DFT results

formula & symmetry & case & theory & remark & result \\
\hline
Cu2ZnGaTe4 & Aem2 & - & DFT-PBEsol & - & compression modulus 57 GPa \\
Cu2CdSnSeS3 & Cm & - & HSE06 + spin-orbit coupling & - & S (undoped, τ ∝ 1/DOS, 600 K) -798 μV/K; S (undoped, τ ∝ 1/DOS, 900 K) -522 μV/K \\
ferric titanate (Fe2TiO5) & Cmc2_1 & - & DFT-r2SCAN & - & magnetic ordering temperature in the mean-field approximation 804 K; Θ_CW -887 K; magnon bandwidth W 93 meV; maximum magnon velocity 36 km s⁻¹ \\
Cs2Tl4O7 & P-31m & - & DFT-r2SCAN & - & average Cs Bader charge 0.84 e; average Tl Bader charge 1.52 e; average O Bader charge -1.11 e \\
Ba3Mn2V4O14F2 & C2/m & - & r2SCAN+U & - & energy above hull (E_hull) 0.0 meV per atom; density 4.49 g/cm3 \\
B18C5N17 & I-4 & - & DFT-PBEsol & - & ΔH_f -1.06 eV per atom \\
LaZnSi & P6_3/mmc & - & PET-OMat-S (machine-learned potential) & without LO-TO splitting & maximum zone-center phonon frequency (no LO-TO splitting) 316 cm⁻¹ \\
SnGeTe2 & R3m & electrons & HSE06 + spin-orbit coupling & - & Seebeck coefficient at 900 K and a carrier concentration of 1e+18 cm⁻³ -96 μV/K; Seebeck coefficient at 900 K and a carrier concentration of 1e+19 cm⁻³ -116 μV/K; Seebeck coefficient at 900 K and a carrier concentration of 1e+20 cm⁻³ -200 μV/K; Seebeck coefficient at 900 K and a carrier concentration of 1e+21 cm⁻³ -104 μV/K \\